Computed values

Calculations on PbPo(001) surface (#225) (d_slab = 13.1 Å) with DFT-PBEsol yield a γ_surf of 0.2 J/m².

Calculations on the (211) surface of Cd4Al6O12Te (I-43m) with DFT-r2SCAN yield a γ_surf of 1.3 J/m².

With r2SCAN+rVV10, we obtain for Al₂Sr₃As₄(110) surface (#15) (AlAs-terminated, with Sr beneath) a γ_surf of 0.8 J/m².

Calculations on Ge₅Si₄C(11-20) surface (#160) (d_slab = 3.8 Å) with DFT-PBEsol yield a γ_surf of 0.7 J/m².